| Crystal | Symmetry | Functional | Harmonic average of the effective mass of holes over crystal directions [m_0] |
|---|---|---|---|
| zinc-blende BP | F-43m | WC | 0.281 |